Calculated properties

Formula; Symmetry; Theory; Result
LaLiS2; P21/c; r2SCAN; "rms displacement u_rms of Li along [100] at T = 298 K 0.125 Å; rms displacement of Li along the b axis at 298 K 0.114 Å; 298 K rms displacement ⟨u_c²⟩^(1/2) of lithium atoms 0.189 Å; rms displacement u_rms of La along [100] at T = 298 K 0.086 Å; rms displacement of La along the b axis at 298 K 0.082 Å; 298 K rms displacement ⟨u_c²⟩^(1/2) of lanthanum atoms 0.090 Å"
Hf3Lu4O12; P-1; r2SCAN; "rms displacement u_rms of Lu along [100] at T = 298 K 0.064 Å; rms displacement of Lu along the b axis at 298 K 0.060 Å; 298 K rms displacement ⟨u_c²⟩^(1/2) of lutetium atoms 0.061 Å; rms displacement u_rms of Hf along [100] at T = 298 K 0.055 Å; rms displacement of Hf along the b axis at 298 K 0.056 Å; 298 K rms displacement ⟨u_c²⟩^(1/2) of hafnium atoms 0.065 Å"
MnSi(BO3)2; R-3; r²SCAN+U; "298 K rms displacement ⟨u_c²⟩^(1/2) of oxygen atoms 0.076 Å; root-mean-square displacement of oxygen perpendicular to the c axis at 298 K 0.061 Å"
LaOSe; Cmce; r2SCAN; "rms displacement u_rms of Se along [100] at T = 298 K 0.096 Å; rms displacement of Se along the b axis at 298 K 0.115 Å; 298 K rms displacement ⟨u_c²⟩^(1/2) of selenium atoms 0.115 Å"
α-tungsten monoboride; I41/amd; r2SCAN; "298 K rms displacement ⟨u_c²⟩^(1/2) of tungsten atoms 0.042 Å; root-mean-square displacement of tungsten perpendicular to the c axis at 298 K 0.045 Å; 298 K rms displacement ⟨u_c²⟩^(1/2) of boron atoms 0.067 Å; root-mean-square displacement of boron perpendicular to the c axis at 298 K 0.059 Å"
Mg2ZnP2; P3m1; r2SCAN; "298 K rms displacement ⟨u_c²⟩^(1/2) of magnesium atoms 0.105 Å; root-mean-square displacement of magnesium perpendicular to the c axis at 298 K 0.112 Å; 298 K rms displacement ⟨u_c²⟩^(1/2) of zinc atoms 0.126 Å; root-mean-square displacement of zinc perpendicular to the c axis at 298 K 0.097 Å; 298 K rms displacement ⟨u_c²⟩^(1/2) of phosphorus atoms 0.092 Å; root-mean-square displacement of phosphorus perpendicular to the c axis at 298 K 0.088 Å"
Ba2HBr2F; P-4m2; r²SCAN+rVV10; "298 K rms displacement ⟨u_c²⟩^(1/2) of barium atoms 0.111 Å; root-mean-square displacement of barium perpendicular to the c axis at 298 K 0.096 Å; 298 K rms displacement ⟨u_c²⟩^(1/2) of hydrogen atoms 0.167 Å; root-mean-square displacement of hydrogen perpendicular to the c axis at 298 K 0.163 Å; 298 K rms displacement ⟨u_c²⟩^(1/2) of bromine atoms 0.123 Å; root-mean-square displacement of bromine perpendicular to the c axis at 298 K 0.118 Å"
TlCdBr3; Pnma; r²SCAN+rVV10; "rms displacement u_rms of Tl along [100] at T = 298 K 0.204 Å; rms displacement of Tl along the b axis at 298 K 0.167 Å; 298 K rms displacement ⟨u_c²⟩^(1/2) of thallium atoms 0.174 Å; rms displacement u_rms of Cd along [100] at T = 298 K 0.161 Å; rms displacement of Cd along the b axis at 298 K 0.127 Å; 298 K rms displacement ⟨u_c²⟩^(1/2) of cadmium atoms 0.148 Å"
Zn(OH)F (zinc hydroxyfluoride); Pnma; r2SCAN; "rms displacement u_rms of Zn along [100] at T = 298 K 0.085 Å; rms displacement of Zn along the b axis at 298 K 0.083 Å; 298 K rms displacement ⟨u_c²⟩^(1/2) of zinc atoms 0.105 Å; rms displacement u_rms of O along [100] at T = 298 K 0.094 Å; rms displacement of O along the b axis at 298 K 0.092 Å; 298 K rms displacement ⟨u_c²⟩^(1/2) of oxygen atoms 0.094 Å"
Ca2Sb; I4/mmm; r²SCAN+rVV10; "298 K rms displacement ⟨u_c²⟩^(1/2) of calcium atoms 0.104 Å; root-mean-square displacement of calcium perpendicular to the c axis at 298 K 0.113 Å; 298 K rms displacement ⟨u_c²⟩^(1/2) of antimony atoms 0.086 Å; root-mean-square displacement of antimony perpendicular to the c axis at 298 K 0.101 Å"
Y2BaSi3O10; P21/m; r2SCAN; "rms displacement u_rms of Ba along [100] at T = 298 K 0.090 Å; rms displacement of Ba along the b axis at 298 K 0.101 Å; 298 K rms displacement ⟨u_c²⟩^(1/2) of barium atoms 0.084 Å; rms displacement u_rms of Y along [100] at T = 298 K 0.078 Å; rms displacement of Y along the b axis at 298 K 0.074 Å; 298 K rms displacement ⟨u_c²⟩^(1/2) of yttrium atoms 0.069 Å"
Bi2Pb2Se5; P-3m1; r²SCAN+rVV10; "298 K rms displacement ⟨u_c²⟩^(1/2) of lead atoms 0.121 Å; root-mean-square displacement of lead perpendicular to the c axis at 298 K 0.109 Å; 298 K rms displacement ⟨u_c²⟩^(1/2) of bismuth atoms 0.122 Å; root-mean-square displacement of bismuth perpendicular to the c axis at 298 K 0.108 Å; 298 K rms displacement ⟨u_c²⟩^(1/2) of selenium atoms 0.109 Å; root-mean-square displacement of selenium perpendicular to the c axis at 298 K 0.099 Å"
Al2NiY; Cmcm; r2SCAN; "rms displacement u_rms of Al along [100] at T = 298 K 0.076 Å; rms displacement of Al along the b axis at 298 K 0.092 Å; 298 K rms displacement ⟨u_c²⟩^(1/2) of aluminum atoms 0.071 Å"
PtRb2Se2; Immm; r²SCAN+rVV10; "rms displacement u_rms of Rb along [100] at T = 298 K 0.136 Å; rms displacement of Rb along the b axis at 298 K 0.145 Å; 298 K rms displacement ⟨u_c²⟩^(1/2) of rubidium atoms 0.135 Å; rms displacement u_rms of Pt along [100] at T = 298 K 0.077 Å; rms displacement of Pt along the b axis at 298 K 0.092 Å; 298 K rms displacement ⟨u_c²⟩^(1/2) of platinum atoms 0.114 Å"
Ba2Fe2O5 (dibarium ferrite); Imma; r²SCAN+U; "rms displacement u_rms of Ba along [100] at T = 298 K 0.084 Å; rms displacement of Ba along the b axis at 298 K 0.074 Å; 298 K rms displacement ⟨u_c²⟩^(1/2) of barium atoms 0.081 Å; rms displacement u_rms of Fe along [100] at T = 298 K 0.068 Å; rms displacement of Fe along the b axis at 298 K 0.088 Å; 298 K rms displacement ⟨u_c²⟩^(1/2) of iron atoms 0.072 Å"
blödite-type Na2Mn(SO4)2·4H2O; -; r²SCAN+U; "rms displacement u_rms of Na along [100] at T = 298 K 0.140 Å; rms displacement of Na along the b axis at 298 K 0.135 Å; 298 K rms displacement ⟨u_c²⟩^(1/2) of sodium atoms 0.125 Å; rms displacement u_rms of Mn along [100] at T = 298 K 0.114 Å; rms displacement of Mn along the b axis at 298 K 0.105 Å; 298 K rms displacement ⟨u_c²⟩^(1/2) of manganese atoms 0.106 Å"
CuGeAsS; R3m; r2SCAN; "298 K rms displacement ⟨u_c²⟩^(1/2) of sulfur atoms 0.093 Å; root-mean-square displacement of sulfur perpendicular to the c axis at 298 K 0.100 Å"
NaCo(SO4)F·2H2O; P21/m; r²SCAN+U; "rms displacement u_rms of Na along [100] at T = 298 K 0.123 Å; rms displacement of Na along the b axis at 298 K 0.195 Å; 298 K rms displacement ⟨u_c²⟩^(1/2) of sodium atoms 0.129 Å; rms displacement u_rms of Co along [100] at T = 298 K 0.098 Å; rms displacement of Co along the b axis at 298 K 0.088 Å; 298 K rms displacement ⟨u_c²⟩^(1/2) of cobalt atoms 0.094 Å"
FeSeO3F; P21/c; r²SCAN+U; "rms displacement u_rms of Fe along [100] at T = 298 K 0.089 Å; rms displacement of Fe along the b axis at 298 K 0.082 Å; 298 K rms displacement ⟨u_c²⟩^(1/2) of iron atoms 0.075 Å; rms displacement u_rms of Se along [100] at T = 298 K 0.084 Å; rms displacement of Se along the b axis at 298 K 0.094 Å; 298 K rms displacement ⟨u_c²⟩^(1/2) of selenium atoms 0.073 Å"
AgLaO2; P63/mmc; r2SCAN; "298 K rms displacement ⟨u_c²⟩^(1/2) of silver atoms 0.090 Å; root-mean-square displacement of silver perpendicular to the c axis at 298 K 0.160 Å; 298 K rms displacement ⟨u_c²⟩^(1/2) of lanthanum atoms 0.129 Å; root-mean-square displacement of lanthanum perpendicular to the c axis at 298 K 0.075 Å; 298 K rms displacement ⟨u_c²⟩^(1/2) of oxygen atoms 0.096 Å; root-mean-square displacement of oxygen perpendicular to the c axis at 298 K 0.105 Å"
RhErSi; Pnma; r2SCAN; "rms displacement u_rms of Si along [100] at T = 298 K 0.071 Å; rms displacement of Si along the b axis at 298 K 0.069 Å; 298 K rms displacement ⟨u_c²⟩^(1/2) of silicon atoms 0.086 Å"
NbTaMgBa3O9; P3m1; r2SCAN; "298 K rms displacement ⟨u_c²⟩^(1/2) of niobium atoms 0.053 Å; root-mean-square displacement of niobium perpendicular to the c axis at 298 K 0.057 Å; 298 K rms displacement ⟨u_c²⟩^(1/2) of oxygen atoms 0.082 Å; root-mean-square displacement of oxygen perpendicular to the c axis at 298 K 0.082 Å"
L1₁-ordered CuPt; -; r2SCAN; "298 K rms displacement ⟨u_c²⟩^(1/2) of platinum atoms 0.073 Å; root-mean-square displacement of platinum perpendicular to the c axis at 298 K 0.059 Å; 298 K rms displacement ⟨u_c²⟩^(1/2) of copper atoms 0.069 Å; root-mean-square displacement of copper perpendicular to the c axis at 298 K 0.094 Å"
AgLi2SbS4; I-4; r2SCAN; "298 K rms displacement ⟨u_c²⟩^(1/2) of sulfur atoms 0.134 Å; root-mean-square displacement of sulfur perpendicular to the c axis at 298 K 0.132 Å"
BaMoB2O6; P-1; r²SCAN+U; "rms displacement u_rms of B along [100] at T = 298 K 0.079 Å; rms displacement of B along the b axis at 298 K 0.078 Å; 298 K rms displacement ⟨u_c²⟩^(1/2) of boron atoms 0.096 Å; rms displacement u_rms of O along [100] at T = 298 K 0.101 Å; rms displacement of O along the b axis at 298 K 0.102 Å; 298 K rms displacement ⟨u_c²⟩^(1/2) of oxygen atoms 0.128 Å"
GaPdY; Pnma; r2SCAN; "rms displacement u_rms of Y along [100] at T = 298 K 0.091 Å; rms displacement of Y along the b axis at 298 K 0.096 Å; 298 K rms displacement ⟨u_c²⟩^(1/2) of yttrium atoms 0.094 Å; rms displacement u_rms of Pd along [100] at T = 298 K 0.108 Å; rms displacement of Pd along the b axis at 298 K 0.086 Å; 298 K rms displacement ⟨u_c²⟩^(1/2) of palladium atoms 0.093 Å"
SnBi2Se4; R-3m; r²SCAN+rVV10; "298 K rms displacement ⟨u_c²⟩^(1/2) of bismuth atoms 0.149 Å; root-mean-square displacement of bismuth perpendicular to the c axis at 298 K 0.108 Å; 298 K rms displacement ⟨u_c²⟩^(1/2) of tin atoms 0.153 Å; root-mean-square displacement of tin perpendicular to the c axis at 298 K 0.112 Å; 298 K rms displacement ⟨u_c²⟩^(1/2) of selenium atoms 0.137 Å; root-mean-square displacement of selenium perpendicular to the c axis at 298 K 0.100 Å"
NbCoBa4O8; Cmmm; r²SCAN+U; "rms displacement u_rms of Nb along [100] at T = 298 K 0.061 Å; rms displacement of Nb along the b axis at 298 K 0.067 Å; 298 K rms displacement ⟨u_c²⟩^(1/2) of niobium atoms 0.061 Å; rms displacement u_rms of O along [100] at T = 298 K 0.095 Å; rms displacement of O along the b axis at 298 K 0.087 Å; 298 K rms displacement ⟨u_c²⟩^(1/2) of oxygen atoms 0.094 Å"
trigonal lithium potassium sulfate; -; r2SCAN; "298 K rms displacement ⟨u_c²⟩^(1/2) of oxygen atoms 0.177 Å; root-mean-square displacement of oxygen perpendicular to the c axis at 298 K 0.158 Å"
CuBaSi2P3; P21/m; r2SCAN; "rms displacement u_rms of Si along [100] at T = 298 K 0.089 Å; rms displacement of Si along the b axis at 298 K 0.087 Å; 298 K rms displacement ⟨u_c²⟩^(1/2) of silicon atoms 0.101 Å; rms displacement u_rms of P along [100] at T = 298 K 0.103 Å; rms displacement of P along the b axis at 298 K 0.091 Å; 298 K rms displacement ⟨u_c²⟩^(1/2) of phosphorus atoms 0.102 Å"
MgCuBaF7; P21/c; r2SCAN; "rms displacement u_rms of Ba along [100] at T = 298 K 0.096 Å; rms displacement of Ba along the b axis at 298 K 0.091 Å; 298 K rms displacement ⟨u_c²⟩^(1/2) of barium atoms 0.093 Å; rms displacement u_rms of Cu along [100] at T = 298 K 0.077 Å; rms displacement of Cu along the b axis at 298 K 0.075 Å; 298 K rms displacement ⟨u_c²⟩^(1/2) of copper atoms 0.075 Å"
K2Pd3Se4; Fddd; r²SCAN+rVV10; "rms displacement u_rms of Se along [100] at T = 298 K 0.145 Å; rms displacement of Se along the b axis at 298 K 0.150 Å"